Calculated properties

Crystal  Symmetry  Case  Theory  Result
Cu₃Ga₄LiS₈  P4̄  -  r2SCAN meta-GGA  first-step gravimetric O₂ capacity 4.4 %
AcKS₄Sr₂  P2/m  -  r2SCAN+rVV10 shifted to the HSE06 gap  calculated onset–gap separation (E_onset − E_gap) 0.81 eV; threshold energy for direct absorption of 10 per micrometer 3.84 eV; direct optical absorption coefficient α at λ = 589 nm 0.00 per μm; ideal solar cell efficiency for a 0.5 μm thick absorber with direct absorption only 2.9 %
InSSeTl  R3m  temperature: 300  r2SCAN+rVV10  maximum directional lattice thermal conductivity at room temperature from the Boltzmann transport equation with r2SCAN 1.16 W/(m·K); average LTC at room temperature excluding isotope scattering, from r2SCAN Boltzmann transport calculations 1.06 W/(m·K); four-phonon contribution to the total scattering rate of heat-carrying phonons at room temperature (BTE, r2SCAN) 18.1 %; MFP below which phonons contribute 50% of κ_lat at room temperature (r²SCAN, BTE) 4.4 nm; lattice thermal conductivity κa at room temperature from r2SCAN BTE calculations 1.16 W/(m·K); BTE-calculated b-direction phonon thermal conductivity κph at room temperature in r2SCAN 1.16 W/(m·K)
Cu₇Sn  Fm3̄m  -  GFN1-xTB (tight binding)  minimum optical phonon frequency ω_min at the Γ point (imaginary modes negative) 70.17 cm⁻¹